First-principles data

According to r²SCAN, MoVIr2 (P4/mmm) (on the lattice of NbVIr2) has a DOS near EF (about ±0.2 eV) of 0.865 states/eV per atom, an average Fermi velocity of 4.289 10⁵ m/s, a direction-averaged Drude plasma frequency of 6.681 eV, a Drude ħω_p (ab-plane component) of 7.221 eV, a Drude plasma frequency for light polarized along c of 5.443 eV and a directionally averaged resistivity–mean free path product of 6.496 10⁻¹⁶ Ω m². According to M06-SX, a Ge substitutional on B in Ca₃BSbO₃ (P6₃/mmc) (1 in 6) has a calculated maximum gap around the Fermi energy of 1.764 eV, a calculated E_gap (HOMO-LUMO) of 0.842 eV, a net spin magnetisation per cell of 1 μB and a maximum local spin moment of 0.239 μB. According to r²SCAN, HoPO4 (I41/amd) (at 300 K) has a κL,a of 14 W/m·K, a κ_lat (b axis) of 14 W/m·K and a κ_lat (c axis) of 19 W/m·K. At the r²SCAN level, ReTaSi (P6̄2m) shows a ρ of 14.84 g/cm3, a signed distance to the hull of all other phases (positive above) of 22 meV atom⁻¹, a crystal binding energy relative to isolated atoms of 7.25 eV/atom and a density of states at the Fermi energy of 0.73 per eV per atom. According to r²SCAN, Ga₂Zr₃Hf (Fmm2) (remark: metallic, and in good metals electrons carry most of the heat) has a κel at 300 K from the Wiedemann–Franz relation of 19 W/m·K, a ratio of bulk to shear moduli (K/G) of 1.85, a speed of longitudinal sound waves of 4.95 km/s, a vt of 2.77 km/s, a mean acoustic wave velocity of 3.09 km/s, a Debye temp. of 338 K and a theoretical minimum κL of 0.79 W/m·K. At the diffusion Monte Carlo level, PbCl2-type barium diiodide (on the r2SCAN+rVV10 structure) shows a cohesion energy of 3.77 eV/atom. When it is measured, the cohesive energy is 237 kcal/mol. According to r²SCAN, TiNbZn2 (P4/mmm) has a 3d-projected electron count per Ti site in the occupied bands of 3.0, a barycentre of the filled part of the Ti 3d band referenced to the Fermi energy of -1.45 eV, a 4d-projected electron count per Nb site in the occupied bands of 5.0, a barycentre of the filled part of the Nb 4d band referenced to the Fermi energy of -1.68 eV, a 3d-projected electron count per Zn site in the occupied bands of 9.9 and a barycentre of the filled part of the Zn 3d band referenced to the Fermi energy of -7.20 eV. At the r²SCAN with HSE06 band edges level, a Mg substitutional on La in rubidium lanthanum tungstate (C2/m) shows an unpaired-spin count for q = +3 of 0.00, an unpaired-spin count for q = +2 of 1, an unpaired-spin count for q = +1 of 0.00 and an unpaired-spin count for q = -1 of 0.00. According to r²SCAN, Ag5Zn6Al (C2/m) has a real part of the dielectric function at 633 nm of -21 and an imaginary part of the dielectric function at 633 nm of 20. At the Boltzmann equation in r²SCAN+rVV10 level, zinc-blende GeSi (F-43m) shows a relative coherence contribution to the lattice thermal conductivity at 300 K (BTE, r2SCAN) of 0.23 %, a κL,max/κL,min at 300 K (r2SCAN, BTE) of 1.00, a lattice thermal conductivity along the least conductive direction at 300 K (BTE, r2SCAN) of 136.73 W/m·K, a mean relative phonon linewidth at 300 K (BTE, r2SCAN) of 0.16 % and a direction-averaged lattice contribution to the thermal conductivity at 300 K from Boltzmann transport theory at the r2SCAN level of 136.73 W/m·K. According to PBEsol+DMFT, CaOsFeO6 (P-31m) (on the lattice of BaOsFeO6) has a largest long-lived d-shell local moment in the paramagnetic state of 3.033 μB and a maximum equal-time d-shell moment of 3.266 μB. According to r²SCAN, InZr₂Hf (P4/mmm) has a calculated SOC-corrected band gap of 0.00 eV. According to PBEsol, TaTiSi4 (P2/c) (+0.75% biaxial strain in the (100) plane) has a DOS near EF (about ±0.4 eV) of 0.294 states/eV per atom, an energy difference ΔE with respect to the unstrained lattice of 1.855 meV atom⁻¹ and a ⟨σ∥⟩ (tension positive) of 2.767 GPa. According to r²SCAN, a neutral missing Hg atom in CdHgMg₂S₄ (I4̄2m) (Hg-rich) has a change in net magnetic moment of 0.0 μB. At the r²SCAN level, Tl₂Eu (P6₃/mmc) shows a real part of the dielectric function at 633 nm of -5.2 and an imaginary part of the dielectric function at 633 nm of 38. At the r²SCAN level, Y₄GeS₃ (R3̄m) shows a bare intraband plasma frequency ħω_p of 3.58 eV, a lowest bare plasma energy over all polarisations of 2.74 eV, an energy of the lowest-lying plasmon of 17.11 eV, a quasi-static Q_LSPR (−ε1/ε2) at 633 nm of 0.13, a solar absorptance at zero transmittance of 50 % and a T_vis of a 10 nm film of 55 %. At the r²SCAN+rVV10 shifted to the HSE06 gap level, MnLaBa₂Te₅ (Cmc2₁) shows a na(589 nm) of 2.81, a real part of the refractive index for E ∥ b at 589 nm of 2.00 and a c-axis refractive index at 589 nm of 2.46. At the r²SCAN+U shifted to the HSE06 gap level, CeCr(AsO4)2 (P-3) shows a n∞ of 1.82, a high-frequency dielectric constant of 3.33, a refractive index n (λ = 589 nm) of 1.85, a long-wavelength Δn of 0.007, a Δn(589 nm) of 0.006 and an Abbe's number of 56. At the PBEsol level, VNbZrN₃ (Imm2) (-2.4% biaxial strain in the (001) plane) shows a unit-cell edge length a of 2.989 Å, a lattice constant b of 4.271 Å, a cell length c of 9.488 Å, a ρ of 7.597 g/cm3, a mean NN distance of 2.100 Å and a smallest first-neighbour distance of nitrogen of 2.030 Å. According to MACE-MPA-0 (machine-learned potential), TiGeAs (P4/nmm) has a bulk modulus of 126 GPa. According to r²SCAN, UPa₃Na₃N₈ (R3̄m) has a principal EFG component Vzz at the U site of 93.3 ×10²¹ V/m² and a ηQ(U) of 0.00. According to r²SCAN, Hf2CoB2 (P4/mbm) has a nearest-neighbour B–B distance of 1.77 Å, a dNN(Hf–B) of 2.47 Å and a dNN(Co–B) of 2.50 Å. According to HSEsol, NbSi₂C₃ (P3m1) has a DOS near EF (about ±0.2 eV) of 0.364 states/eV per atom. At the r²SCAN level, Co2GeSi (P21) shows a mean net atomic charge of Co from Bader analysis of -0.28 e, a mean net atomic charge of Ge from Bader analysis of 0.15 e and a mean net atomic charge of Si from Bader analysis of 0.41 e.